Computed values

VNi12Ge3 [No. 123] / r2SCAN meta-GGA / interband contribution to ε_2 at 3 eV 13 / interband contribution to ε_2 at 5 eV 7.8
UMn4Al8 [No. 139] / r2SCAN meta-GGA / interband contribution to ε_2 at 3 eV 15 / interband contribution to ε_2 at 5 eV 11
BaIr4Si4 [No. 87] / r2SCAN meta-GGA / interband contribution to ε_2 at 0.5 eV 18 / interband contribution to ε_2 at 0.75 eV 28 / interband contribution to ε_2 at 1 eV 30 / interband contribution to ε_2 at 1.25 eV 18 / interband contribution to ε_2 at 1.5 eV 18 / interband contribution to ε_2 at 2 eV 17
TmCoC2 [No. 38] / r2SCAN meta-GGA / interband contribution to ε_2 at 0.5 eV 19 / interband contribution to ε_2 at 0.75 eV 19 / interband contribution to ε_2 at 1 eV 11 / interband contribution to ε_2 at 1.25 eV 13 / interband contribution to ε_2 at 1.5 eV 12 / interband contribution to ε_2 at 2 eV 14
MgVCo2 [No. 123] / r2SCAN meta-GGA / interband contribution to ε_2 at 0.5 eV 21 / interband contribution to ε_2 at 0.75 eV 26 / interband contribution to ε_2 at 1 eV 25 / interband contribution to ε_2 at 1.25 eV 23 / interband contribution to ε_2 at 1.5 eV 29 / interband contribution to ε_2 at 2 eV 33
BaPtAl [No. 129] / r2SCAN+rVV10 / interband contribution to ε_2 at 3 eV 7.9 / interband contribution to ε_2 at 5 eV 4.8
Y4PSe3 [No. 139] / r2SCAN meta-GGA / interband contribution to ε_2 at 0.5 eV 32 / interband contribution to ε_2 at 0.75 eV 33 / interband contribution to ε_2 at 1 eV 8.4 / interband contribution to ε_2 at 1.25 eV 3.5 / interband contribution to ε_2 at 1.5 eV 2.1 / interband contribution to ε_2 at 2 eV 1.4
RbMo3Se3 [P63/m] / r2SCAN meta-GGA / interband contribution to ε_2 at 3 eV 13 / interband contribution to ε_2 at 5 eV 9.7